Computed values

We ran DFT-r2SCAN on B1 YSe and found that its mean ε2 of the transitions between bands from 800 to 2500 nm is 2.0, its mean absorption of a small sphere in water from 700 to 1350 nm is 4.0 μm² per μm³ and its mean absorption of a small sphere in water from 400 to 700 nm is 56.2 μm² per μm³. We ran DFT-r2SCAN on Sc2Sn7 (Immm) and found that its mean ε2 of the transitions between bands from 800 to 2500 nm is 66.8, its mean absorption of a small sphere in water from 700 to 1350 nm is 2.7 μm² per μm³ and its mean absorption of a small sphere in water from 400 to 700 nm is 12.7 μm² per μm³. We ran DFT-r2SCAN on LiNbTe<sub>2</sub> (P-3m1, no. 164) and found that its mean ε2 of the transitions between bands from 800 to 2500 nm is 10.4, its mean absorption of a small sphere in water from 700 to 1350 nm is 7.7 μm² per μm³ and its mean absorption of a small sphere in water from 400 to 700 nm is 11.4 μm² per μm³. We ran DFT-r2SCAN on Li<sub>3</sub>Cu<sub>4</sub>CoO<sub>8</sub> (C2/m, no. 12) and found that its mean ε2 of the transitions between bands from 800 to 2500 nm is 6.9, its mean absorption of a small sphere in water from 700 to 1350 nm is 8.0 μm² per μm³ and its mean absorption of a small sphere in water from 400 to 700 nm is 22.2 μm² per μm³. We ran DFT-r2SCAN on Chevrel-phase YMo<sub>6</sub>S<sub>8</sub> and found that its mean ε2 of the transitions between bands from 800 to 2500 nm is 2.9, its mean absorption of a small sphere in water from 700 to 1350 nm is 1.2 μm² per μm³ and its mean absorption of a small sphere in water from 400 to 700 nm is 8.0 μm² per μm³.